Calculated properties

monoclinic SrAs3 (space group C2/m)
functional: r²SCAN+rVV10
isochoric heat capacity (50 K): 37.2 J/(mol K)
isochoric heat capacity (100 K): 70.0 J/(mol K)
isochoric heat capacity (200 K): 90.0 J/(mol K)
isochoric heat capacity (298 K): 95.2 J/(mol K)
isochoric heat capacity (600 K): 98.8 J/(mol K)
isochoric heat capacity (1000 K): 99.2 J/(mol K)

orthorhombic HfSnO4 (space group Cmmm)
functional: r²SCAN
isochoric heat capacity (50 K): 15.6 J/(mol K)
isochoric heat capacity (100 K): 45.0 J/(mol K)
isochoric heat capacity (200 K): 88.8 J/(mol K)
isochoric heat capacity (298 K): 112.8 J/(mol K)
isochoric heat capacity (600 K): 138.0 J/(mol K)
isochoric heat capacity (1000 K): 145.2 J/(mol K)

LaMgAuP2 (space group P3m1)
functional: r²SCAN
isochoric heat capacity (50 K): 39.5 J/(mol K)
isochoric heat capacity (100 K): 75.0 J/(mol K)
isochoric heat capacity (200 K): 106.0 J/(mol K)
isochoric heat capacity (298 K): 115.5 J/(mol K)
isochoric heat capacity (600 K): 122.5 J/(mol K)
isochoric heat capacity (1000 K): 124.0 J/(mol K)

tetragonal Zr4Fe4Si7 (space group I4/mmm)
functional: r²SCAN
isochoric heat capacity (50 K): 38 J/(mol K)
isochoric heat capacity (100 K): 153 J/(mol K)
isochoric heat capacity (200 K): 282 J/(mol K)
isochoric heat capacity (298 K): 327 J/(mol K)
isochoric heat capacity (600 K): 362 J/(mol K)
isochoric heat capacity (1000 K): 369 J/(mol K)

hexagonal Tl3AsO4 (space group P6_3)
functional: r²SCAN
isochoric heat capacity (50 K): 79.2 J/(mol K)
isochoric heat capacity (100 K): 112.8 J/(mol K)
isochoric heat capacity (200 K): 147.2 J/(mol K)
isochoric heat capacity (298 K): 165.6 J/(mol K)
isochoric heat capacity (600 K): 188.0 J/(mol K)
isochoric heat capacity (1000 K): 195.2 J/(mol K)

Tutton salt Cs2Mn(SO4)2·6H2O
functional: r²SCAN+U
isochoric heat capacity (50 K): 124 J/(mol K)
isochoric heat capacity (100 K): 220 J/(mol K)
isochoric heat capacity (200 K): 335 J/(mol K)
isochoric heat capacity (298 K): 418 J/(mol K)
isochoric heat capacity (600 K): 561 J/(mol K)
isochoric heat capacity (1000 K): 642 J/(mol K)

monoclinic SrCo4O8 (space group C2/m)
functional: r²SCAN+U
isochoric heat capacity (50 K): 23 J/(mol K)
isochoric heat capacity (100 K): 64 J/(mol K)
isochoric heat capacity (200 K): 160 J/(mol K)
isochoric heat capacity (298 K): 225 J/(mol K)
isochoric heat capacity (600 K): 294 J/(mol K)
isochoric heat capacity (1000 K): 312 J/(mol K)

rhombohedral YMg2Cr3S8 (space group R-3m)
functional: r²SCAN
isochoric heat capacity (50 K): 48 J/(mol K)
isochoric heat capacity (100 K): 151 J/(mol K)
isochoric heat capacity (200 K): 269 J/(mol K)
isochoric heat capacity (298 K): 309 J/(mol K)
isochoric heat capacity (600 K): 339 J/(mol K)
isochoric heat capacity (1000 K): 346 J/(mol K)

monoclinic BaUO2(PO4)F (space group P2_1/c)
functional: r²SCAN
isochoric heat capacity (50 K): 47 J/(mol K)
isochoric heat capacity (100 K): 98 J/(mol K)
isochoric heat capacity (200 K): 153 J/(mol K)
isochoric heat capacity (298 K): 183 J/(mol K)
isochoric heat capacity (600 K): 224 J/(mol K)
isochoric heat capacity (1000 K): 239 J/(mol K)

monoclinic Rb2PaF7 (space group C2/c)
functional: r²SCAN
isochoric heat capacity (50 K): 71 J/(mol K)
isochoric heat capacity (100 K): 133 J/(mol K)
isochoric heat capacity (200 K): 198 J/(mol K)
isochoric heat capacity (298 K): 222 J/(mol K)
isochoric heat capacity (600 K): 242 J/(mol K)
isochoric heat capacity (1000 K): 247 J/(mol K)

monoclinic Mn2V3O8 (space group C2/m)
functional: r²SCAN+U
isochoric heat capacity (50 K): 27 J/(mol K)
isochoric heat capacity (100 K): 91 J/(mol K)
isochoric heat capacity (200 K): 191 J/(mol K)
isochoric heat capacity (298 K): 246 J/(mol K)
isochoric heat capacity (600 K): 300 J/(mol K)
isochoric heat capacity (1000 K): 315 J/(mol K)

trigonal BiSiTe3 (space group P-31m)
functional: r²SCAN+rVV10
isochoric heat capacity (50 K): 64.0 J/(mol K)
isochoric heat capacity (100 K): 92.5 J/(mol K)
isochoric heat capacity (200 K): 111.5 J/(mol K)
isochoric heat capacity (298 K): 118.0 J/(mol K)
isochoric heat capacity (600 K): 123.0 J/(mol K)
isochoric heat capacity (1000 K): 124.0 J/(mol K)